DFT results

Crystal, Space group, System, Method, Result, measured
copper tin sulfide Cu2SnS3, Cc, -, r2SCAN+rVV10, theoretical density 4.80 g/cm^3; decomposition energy (negative if stable) 21 meV/atom; E_coh 3.92 eV atom⁻¹, "density = 4.708 g/cm³ (monoclinic, single crystal, X-ray density)"
half-Heusler ZrNiGe, F-43m, -, PBEsol, V/N 16.4 A^3/atom, -
YMgPS, P3m1, temperature: 300, "Boltzmann equation in PET-MAD, on a structure that the potential relaxed and DFT didn't", "MLIP-BTE fraction of phonon thermal conductivity arising from intermode tunneling at 300 K 1 %; 4-phonon scattering normalised by total scattering for heat-transporting modes at 300 K (phonon Boltzmann equation, MLFF) 4 %; phonon MFP at 50% of cumulative κ_L at 300 K from the Boltzmann transport equation with an MLIP 63.0 nm", -
thallium silver hafnium selenide TlAgHfSe3, Cmcm, -, r2SCAN, theoretical density 8.02 g/cm^3; E_coh 4.06 eV atom⁻¹, -